Calculated properties

- BiGeTe₃ in C2/m: r2SCAN+rVV10 avg. Bader charge (Bi) 0.76 e, avg. Bader charge (Ge) 0.44 e, avg. Bader charge (Te) -0.40 e
- Ga₄La₃Sc₂ in C2/m: r²SCAN avg. Bader charge (La) 1.27 e, avg. Bader charge (Sc) 1.31 e, avg. Bader charge (Ga) -1.61 e
- Ga₅Ir₄Ru in P4/mmm: r²SCAN avg. Bader charge (Ru) -0.60 e, avg. Bader charge (Ir) -0.89 e, avg. Bader charge (Ga) 0.83 e
- Bi₂Ca₂Ra₂S in I4/mmm: r2SCAN+rVV10 avg. Bader charge (Ra) 1.32 e, avg. Bader charge (Ca) 1.42 e, avg. Bader charge (Bi) -1.95 e, avg. Bader charge (S) -1.57 e